DFT results

cubic Rh₄Ni₃PtGe₄ (P-43m, cubic) by HSE06 -> cell volume (Z = 1) 175.3 Å³
tetragonal Zn₄CI₄ (I4/mmm, tetragonal) by r2SCAN -> cell volume (18 atoms) 413.8 Å³